Computed values

At the r2SCAN+rVV10 level, CrSiTe3 [R-3] shows an exfoliation energy of 17.8 meV/Å².